Calculated properties

When VOI2Br (space group C2/m) is calculated with r2SCAN+rVV10, the net spin moment is 0.08 μ_B/atom.
When RhPd5Pt4 (space group C2/m) is calculated with r2SCAN meta-GGA, the ρλ along the worst axis is 8.32 ×10⁻¹⁶ Ω m² and the degree of spin polarization of the current is 5 %.
We ran r2SCAN meta-GGA on HfZr3O8 (space group I-42m) and found that its max. phonon frequency is 740 1/cm, its zone-center wavenumber νLO of the highest longitudinal mode is 740 1/cm, its average phonon wavenumber is 365 1/cm, its Debye temperature θD from the average phonon frequency is 700 K, its maximum phonon gap width Δω_max is 0 1/cm and its phonon zero-point energy EZP is 67.8 meV per atom.
We ran r2SCAN meta-GGA on Sr3Ru2O7 (space group I4/mmm) and found that its nearest-neighbour Ru–O distance is 1.97 Å and its nearest-neighbour Sr–O distance is 2.44 Å.
When Zn5S4Se (space group Imm2) is calculated with DFT-LDA (remark: doubtful: it includes the strain energy of another functional's geometry), the heat of formation is -0.84 eV atom⁻¹.
When TlRuO3 (space group R-3) is calculated with r2SCAN+rVV10, the volume per atom is 15.8 Å³/atom.
We ran HSE06 hybrid DFT on the (110) columbite-type NiV2O6 surface (space group Pbcn) (O termination above O and NiV, from the bulk band edges) and found that its surface IP is 8.98 eV.
We ran r2SCAN + spin-orbit coupling on conduction electrons in Sr6P3N (space group R-3) and found that its Seebeck coefficient α for a doping density of 1e+18/cm³ at 900 K is -472 μV/K, its Seebeck coefficient α for a doping density of 1e+19/cm³ at 900 K is -279 μV/K and its Seebeck coefficient α for a doping density of 1e+20/cm³ at 900 K is -113 μV/K.
We ran r2SCAN+rVV10 on BiRuF7 (space group Pnma) (remark: the magnetic order is undecided) and found that its net spin moment is 0.00 μ_B/atom.
We ran HSE06 hybrid DFT on La2YMoO6 (space group P1) (remark: not the ground state) and found that its maximum local spin moment is 2.012 Bohr magnetons and its mixing energy relative to Y3MoO6 and La3MoO6 in the R-3 structure is 11.25 meV per atom.
We ran r2SCAN+rVV10 on amorphous C46N30Si24 at 2.791 g/cm³ (remark: a learned potential made the glass) and found that its harmonic cV at 100 K is 0.142 J/g·K, its harmonic cV at 150 K is 0.292 J/g·K, its harmonic cV at 200 K is 0.444 J/g·K, its harmonic cV at 250 K is 0.586 J/g·K, its harmonic cV at 300 K is 0.711 J/g·K and its harmonic cV at 400 K is 0.913 J/g·K.
We ran r2SCAN meta-GGA on YNiAl (space group P-62m) and found that its bare conduction-electron plasma energy Ep is 4.04 eV, its lowest of the three principal unscreened plasma energies is 3.32 eV, its lowest plasmon energy is 14.83 eV, its fraction of incident sunlight absorbed by an opaque specimen is 41 %, its VLT (10 nm film) is 22 % and its spectral extent of optical hyperbolicity is 0.00 eV.
We ran r2SCAN+rVV10 with HSE06 band edges on Cd on Cs's site in CsYCdSe3 (space group Cmcm) (in the growth that favours it most) and found that its defect formation energy with EF halfway between the VBM and CBM is 1.68 eV.
We ran r2SCAN meta-GGA on MnNi2Ag3 (space group Fd-3m) and found that its volume per atom is 14.5 Å³/atom.
We ran r2SCAN meta-GGA on Y3Sc2Al3 (space group Immm) and found that its ρλ along the worst axis is 36.7 ×10⁻¹⁶ Ω m².
We ran HSE06+BSE on Cs2NH5 (space group Cm) and found that its lowest direct exciton binding energy is 0.872 eV, its lowest bright exciton energy is 3.103 eV and its refractive index at 589 nm including excitonic effects is 1.995.